DFT results

We ran DFT-r2SCAN on CaAs₂O₆ (P-31m, No. 162) and found that its E_form is -1.9 eV/atom. When K₂PdH₅ (I4/mmm, No. 139) is calculated with DFT-r2SCAN, the E_form is -0.3 eV/atom. We ran DFT-r2SCAN on LiMgPd₂Sb₂ (I-42d, No. 122) and found that its E_form is -0.6 eV/atom. We ran DFT-r2SCAN on BiGaTeO₆ (P312, No. 149) and found that its E_form is -1.5 eV/atom. When Mg4In4Sn (I4/mmm) is calculated with DFT-r2SCAN, the E_form is -0.1 eV/atom. When K2MgZnF6 (Fm-3m) is calculated with DFT-PBEsol, the E_form is -2.9 eV/atom. When K₅Na₃O₄ (P-43m, No. 215) is calculated with DFT-PBEsol, the E_form is -1.1 eV/atom. When PtInAl (R-3m, No. 166) is calculated with DFT-PBEsol, the E_form is -0.7 eV/atom. When RbNaSiO3 (Cmce) is calculated with DFT-r2SCAN, the E_form is -2.5 eV/atom. We ran DFT-r2SCAN on CoBe₂As (P4/nmm, No. 129) and found that its E_form is 0.0 eV/atom. When ZnCu2Ge (Fm-3m) is calculated with DFT-r2SCAN, the E_form is 0.1 eV/atom. When SrNiPt4Sb3 (Cmcm) is calculated with DFT-r2SCAN, the E_form is -0.5 eV/atom. When Na₂Nb₃Se₆ (P-62m, No. 189) is calculated with DFT-PBE, the E_form is -1.0 eV/atom. When Rb9I7 (Fm-3m) is calculated with r2SCAN+rVV10, the E_form is -1.4 eV/atom. We ran r2SCAN+rVV10 on BiSbCl₄ (P1, No. 1) and found that its E_form is -1.0 eV/atom. We ran DFT-r2SCAN on Yb₂GaGe₂ (P4/mbm, No. 127) and found that its E_form is -0.7 eV/atom. We ran DFT-r2SCAN on Cs₂Pb₂O₃ (R3m, No. 160) and found that its E_form is -1.4 eV/atom. When Y₂SnTe₅Se₂ (Cmcm, No. 63) is calculated with r2SCAN+rVV10, the E_form is -1.0 eV/atom. When BaMn5O6 (C2) is calculated with r2SCAN+U, the E_form is -2.1 eV/atom. When LiHg₂AsI₂ (I-42d, No. 122) is calculated with r2SCAN+rVV10, the E_form is -0.6 eV/atom. We ran r2SCAN+rVV10 on Sr₃InAs₃ (Pnma, No. 62) and found that its E_form is -1.2 eV/atom. When Ba₂BiNbN₂ (C2/m, No. 12) (NM calculation) is calculated with r2SCAN+rVV10, the E_form is -1.0 eV/atom. We ran DFT-r2SCAN on SrAlSn (P6₃mc, No. 186) and found that its E_form is -0.5 eV/atom. We ran DFT-r2SCAN on Ti₂SiSb (P6₃/mmc, No. 194) and found that its E_form is -0.6 eV/atom. In experiments on TaAl3 (I4/mmm), the formation enthalpy is -95.3 kJ/mol (298 K, Knudsen effusion mass spectrometry). We ran DFT-PBEsol on TaAl₃ (P4/mmm, No. 123) and found that its E_form is -0.1 eV/atom. We ran DFT-r2SCAN on NaMnBi (P4/nmm, No. 129) and found that its E_form is -0.4 eV/atom. We ran DFT-HSE06 on PbB26O40 (C2) and found that its E_form is -2.4 eV/atom. As measured, MgSiO3 (enstatite, Pbca) has a formation enthalpy of -3.2129 eV/atom (298 K). When MgSiO3 (R-3c) is calculated with PBE+D3(BJ) (remark: doubtful: it includes the strain energy of another functional's geometry), the E_form is -2.5 eV/atom. When RbBaZrNbO₆ (F-43m, No. 216) is calculated with DFT-r2SCAN, the E_form is -3.2 eV/atom. As measured, AlP (zincblende, F-43m) has a formation enthalpy of -164.4 kJ/mol (298.15 K). When wurtzite AlP (P6₃mc, No. 186) is calculated with DFT-PBE, the E_form is -0.6 eV/atom. We ran DFT-r2SCAN on NaBP₂O₇ (Pcca, No. 54) and found that its E_form is -2.4 eV/atom. We ran DFT-r2SCAN on CsLa₂CuSe₆ (C2/m, No. 12) and found that its E_form is -1.5 eV/atom.